Al4Ni2IrPt (Pmm2, orthorhombic) was studied in r2SCAN, where its volume equals 13 Å³ per atom.

TcMoW2TaO15 (P-1, triclinic) was studied in HSE06, where its computed least direct gap equals 2.77 eV.

Within r2SCAN, BaGe4O9 (P321, trigonal) is found to have a compliances at 0 K (S11 + S12) of 5.67 1/TPa, a compliances at 0 K (S13) of -1.99 1/TPa and a compliances at 0 K (S33) of 6.92 1/TPa.

Within r2SCAN, the (110) surface of LaYPt2 (Amm2) (10.2 Å film) is found to have a mean distance to the nearest neighbour of 2.880 Å, a distance between the film's outermost nuclei of 8.842 Å and a shortest distance between two atoms of 2.797 Å.